Computed values

Task: estimate the TPSS result for Hf₃SnO₈ (space group #3) (remark: doubtful: it includes the strain energy of another functional's geometry).
Answer: energy of mixing from SnO2 and HfO2 in the Pbcn structure 9.107 meV/atom